DFT results

Task: estimate the r²SCAN+rVV10 result for amorphous Si84Mg16 oxynitride with 30% N (remark: a learned potential made the glass).
Answer: Cahill-Pohl minimum thermal conductivity at 300 K 1.3 W/(m K), Cahill-Pohl minimum thermal conductivity at high temperature 1.7 W/(m K), longitudinal speed of sound 7.46 km/s and transverse speed of sound 4.31 km/s

Q: What does r²SCAN+rVV10 give for amorphous Si81La14Al5 oxynitride with 56% N (remark: a learned potential made the glass)?
A: The Cahill-Pohl minimum thermal conductivity at 300 K is 1.3 W/(m K), the Cahill-Pohl minimum thermal conductivity at high temperature is 1.6 W/(m K), the longitudinal speed of sound is 7.27 km/s and the transverse speed of sound is 4.08 km/s.

Task: estimate the r²SCAN+rVV10 result for a-Ge-S-Te (40 at.% S and 14 at.% Te, balance Ge) (remark: a learned potential made the glass; its conductivities tend to be high).
Answer: Cahill-Pohl minimum thermal conductivity at 300 K 0.40 W/(m K), Cahill-Pohl minimum thermal conductivity at high temperature 0.41 W/(m K), longitudinal speed of sound 3.03 km/s and transverse speed of sound 1.69 km/s

Q: What does r²SCAN+rVV10 give for amorphous Al54La31Si15 oxide (remark: a learned potential made the glass)?
A: The Cahill-Pohl minimum thermal conductivity at 300 K is 1.0 W/(m K), the Cahill-Pohl minimum thermal conductivity at high temperature is 1.1 W/(m K), the longitudinal speed of sound is 5.57 km/s and the transverse speed of sound is 2.98 km/s.

Task: estimate the r²SCAN+rVV10 result for amorphous Zr63Al22Si8Hf7 oxide (remark: a learned potential made the glass).
Answer: Cahill-Pohl minimum thermal conductivity at 300 K 1.1 W/(m K), Cahill-Pohl minimum thermal conductivity at high temperature 1.3 W/(m K), longitudinal speed of sound 6.00 km/s and transverse speed of sound 3.19 km/s

Q: What does r²SCAN+rVV10 give for amorphous Si82H18 at 2.229 g/cm³ (remark: a learned potential made the glass)?
A: The Cahill-Pohl minimum thermal conductivity at 300 K is 1.1 W/(m K), the Cahill-Pohl minimum thermal conductivity at high temperature is 1.3 W/(m K), the longitudinal speed of sound is 7.44 km/s and the transverse speed of sound is 4.26 km/s.

Q: What does r²SCAN+rVV10 give for amorphous Ti-doped SiO2 (12 cation % Ti) (remark: a learned potential made the glass; the cells have voids)?
A: The Cahill-Pohl minimum thermal conductivity at 300 K is 1.0 W/(m K), the Cahill-Pohl minimum thermal conductivity at high temperature is 1.2 W/(m K), the longitudinal speed of sound is 5.81 km/s and the transverse speed of sound is 3.42 km/s.

Q: What does r²SCAN+rVV10 give for a-Se-As-Ge (32 at.% As and 32 at.% Ge, balance Se) (remark: a learned potential made the glass; its conductivities tend to be high)?
A: The Cahill-Pohl minimum thermal conductivity at 300 K is 0.36 W/(m K), the Cahill-Pohl minimum thermal conductivity at high temperature is 0.37 W/(m K), the longitudinal speed of sound is 2.78 km/s and the transverse speed of sound is 1.56 km/s.